Computed values

With GGA-PBEsol, we obtain for a neutral Zn vacancy (V<sub>Zn</sub>) in ZnIrFe<sub>2</sub> (space group Cmmm) (supercell of 32 atoms) an average displacement of first-nearest-neighbor atoms away from the defect site of -0.040 Å and a largest displacement of a host atom of 0.085 Å.

With r²SCAN+rVV10, we obtain for the HfTe<sub>2</sub>–monolayer SnSe<sub>2</sub> interface an unrelaxed W<sub>sep</sub> of 0.233 J m-2, an equilibrium interlayer distance d<sub>eq</sub> of 3.57 Å, a work function Φ of the contact of 4.88 eV and a vacuum level with the sheet relative to that without it of 0.386 eV.

Calculations on Cd4ZnS5 (space group I-4m2) with PET-OMAD-S (machine-learned potential) yield an atomic volume of 24 A^3/atom.

With r²SCAN with HSE06 band edges, we obtain for substitutional N on the O site (N<sub>O</sub>) in In<sub>8</sub>Ba<sub>8</sub>O<sub>19</sub> (space group Cm) (Wyckoff site 4b, x = 0.22, y = 0.11, z = 0.26) a number of unpaired electrons (q = +1) of 0.00, a number of unpaired electrons (q = 0) of 1 and a number of unpaired electrons (q = -1) of 0.00.

Calculations on FeCoNi6 (space group Cmcm) with r²SCAN yield a density of states within about 0.4 eV of the Fermi energy of 0.856 states/eV per atom, a spin polarisation of the electronic states near the Fermi level of -69.04 % and a highest spin magnetic moment among all atomic sites of 3.190 μB.

With GGA-PBEsol, we obtain for Be<sub>2</sub>Cd<sub>3</sub>SSe<sub>4</sub> (space group R3m) an orientationally averaged effective hole mass (harmonic average) of 0.334 m_0.

With r²SCAN, we obtain for AlB2-type Ga<sub>2</sub>Ca (space group P6/mmm) an elastic stiffness constant C<sub>11</sub> of 135 GPa, an elastic stiffness constant C<sub>12</sub> of 27.3 GPa, an elastic stiffness constant C<sub>13</sub> of 31.4 GPa, an elastic stiffness constant C<sub>33</sub> of 49.8 GPa and an elastic stiffness constant C<sub>44</sub> of 29.9 GPa.

With r²SCAN, we obtain for Zn<sub>6</sub>AuAg<sub>2</sub> (space group C2/c) a Drude plasma energy ħΩ_p of 7.29 eV, a Fermi velocity v<sub>F</sub> (rms) of 11.0 ×10⁵ m/s, a λ × ρ<sub>0</sub> of 11.0 ×10⁻¹⁶ Ω m², a ħω_p,min of 6.64 eV, a largest principal plasma frequency of 7.91 eV and an electrical resistivity times electron mean free path (ρ·λ) for transport along the best axis of 10.0 ×10⁻¹⁶ Ω m².

Calculations on YLaMg<sub>4</sub> (space group F-43m) (biaxially strained by -3% in the (110) plane) with MS-PBEl yield a density of states within about 0.2 eV of the Fermi energy of 0.961 states/eV per atom, a strain energy of 12.37 meV atom⁻¹ and an average in-plane stress (tensile positive) of -2.462 GPa.

With phonons at Γ and the response to a field (r²SCAN+rVV10), we obtain for GaZn<sub>2</sub>AgTe<sub>4</sub> (space group I-42m) a low-frequency dielectric constant used as input to AMSET of 11.1 and an effective polar optical phonon energy of 24 meV.

With r²SCAN+rVV10 with HSE06 band edges, we obtain for Cmc21 Al4CO4(010) on P42/mnm GeO2(100) a valence-band edge of Al<sub>4</sub>CO<sub>4</sub> above that of GeO<sub>2</sub> of 0.101 eV and a conduction-band edge of Al<sub>4</sub>CO<sub>4</sub> above that of GeO<sub>2</sub> of 1.56 eV.

Calculations on interstitial H in delafossite CuGaO2 (space group R-3m) (in the growth that favours it most) with r²SCAN with HSE06 band edges yield an E<sub>form</sub> at the VBM (q = 0) of 1.72 eV and an E<sub>form</sub> at the VBM (q = -1) of 4.05 eV.

Calculations on InSrAs (space group P3m1) with MVS yield an orientationally averaged effective hole mass (harmonic average) of 0.200 m_0.

Calculations on an ErSb(100)/Cu<sub>2</sub>CdSnTe<sub>4</sub>(001) junction with r²SCAN+rVV10 yield a minimum distance across the interface d<sub>min</sub> of 2.71 Å and an interface dipole of -0.24 eV.

With r²SCAN, we obtain for KBiS2 (space group R-3m) an ε<sub>elec</sub> from r2SCAN of 6.93.

With HSE, we obtain for Sn<sub>3</sub>Ag<sub>3</sub>Ge<sub>2</sub>P<sub>6</sub> (space group I-43m) a computed electronic band gap of 1.4 eV.

With HSE, we obtain for Si on Sc's site next to Zr on Sc's site in cubic Sc2O3 (space group Ia-3) a pair binding energy (Fermi level at the host's own trapped hole's level, energy released on pairing) of -0.20 eV, a pair binding energy (Fermi energy at mid-gap, energy released on pairing) of -0.20 eV, a pair binding energy (Fermi energy at the conduction band edge, energy released on pairing) of 0.10 eV and a pair binding energy (neutral pair from neutral constituents, energy released on pairing) of 0.87 eV.

With r²SCAN+rVV10, we obtain for YbRb<sub>4</sub>I<sub>6</sub> (space group R-3c) a K<sub>0</sub> of 13 GPa.

Calculations on Ga<sub>2</sub>Pd<sub>2</sub>La (space group P4/nmm) with r²SCAN yield an E<sub>f</sub> of -0.9 eV/atom.

With r²SCAN+U, we obtain for Ag3NiNbO5 (space group P-1) a D<sub>calc</sub> of 6.76 g/cc and an E<sub>compound</sub> − E<sub>competing</sub> phases of 7 meV atom⁻¹.

Calculations on TiSrSb (space group I4/mmm) (biaxially strained by -0.5% in the (110) plane) with r²SCAN yield a lowest zone-center optical phonon frequency (negative if imaginary) of 80.10 cm-1.

Calculations on KScPuBr6 (space group P-31c) with r²SCAN+U yield a ΔE<sub>hull</sub> of 9 meV atom⁻¹ and a D<sub>calc</sub> of 4.09 g/cc.

Calculations on P41212 TeO2(110) on Im-3m Fe(110) with r²SCAN+rVV10 (remark: an idealized interface; this method failed its lab check) yield a relaxed-ion A/C of the interface of -0.3 m²/F and a relaxed-ion interfacial contribution to the equivalent oxide thickness of -0.1 Å.

With r²SCAN, we obtain for Al<sub>5</sub>Ag<sub>3</sub> (space group C2/m) an imaginary part of the dielectric constant due to interband transitions at 0.5 eV of 139, an imaginary part of the dielectric constant due to interband transitions at 0.75 eV of 105, an imaginary part of the dielectric constant due to interband transitions at 1 eV of 62, an imaginary part of the dielectric constant due to interband transitions at 1.25 eV of 40, an imaginary part of the dielectric constant due to interband transitions at 1.5 eV of 29 and an imaginary part of the dielectric constant due to interband transitions at 2 eV of 20.

Calculations on VCrI<sub>4</sub> (space group P-1) with r²SCAN+U+rVV10 yield an average partial charge on chromium by Bader partitioning of 1.11 e, an average partial charge on vanadium by Bader partitioning of 1.22 e and an average partial charge on iodine by Bader partitioning of -0.58 e.

With r²SCAN with HSE06 band edges, we obtain for the La self-interstitial (La<sub>i</sub>) in Y<sub>3</sub>LaO<sub>6</sub> (space group C2) an E(+3/+2) - E<sub>VBM</sub> of 3.72 eV, an E<sub>CBM</sub> - E(+3/+2) of 1.47 eV, an E(+2/+1) - E<sub>VBM</sub> of 4.27 eV, an E<sub>CBM</sub> - E(+2/+1) of 0.92 eV, an E(+1/0) - E<sub>VBM</sub> of 4.40 eV and an E<sub>CBM</sub> - E(+1/0) of 0.79 eV.

With r²SCAN+rVV10, we obtain for an AlP(110)/Ge(110) junction, coincidence cell 3 a separation work of 1.70 J m-2, a minimum distance across the interface d<sub>min</sub> of 2.39 Å and an interface dipole of 0.0564 eV.

Calculations on CoPO<sub>3</sub>F·3H<sub>2</sub>O (space group P-1) with r²SCAN+U+rVV10 yield a nearest-neighbour H–O distance of 0.97 Å, a nearest-neighbour P–O distance of 1.51 Å, a nearest-neighbour P–F distance of 1.58 Å and a nearest-neighbour Co–O distance of 2.06 Å.

With mTASK, we obtain for ordered Sn<sub>0.125</sub>Si<sub>0.875</sub> (space group I-42m) a computed direct band gap of 1.358 eV.

Calculations on Al migration by the vacancy mechanism in Al5C3N (space group P63mc) (charge: 3, path: the easiest) with r²SCAN on a learned potential's paths yield a migration energy of 1.63 eV.

Calculations on ordered MgAuAl<sub>0.75</sub>Ga<sub>0.25</sub> (space group P-43m) with MACE-MPA-0 (machine-learned potential) yield a lowest zone-center optical phonon frequency (negative if imaginary) of 60.53 cm-1.

Calculations on Y<sub>2</sub>I<sub>3</sub> (space group C2/m) with r²SCAN+rVV10 yield a K<sub>0</sub> of 16 GPa.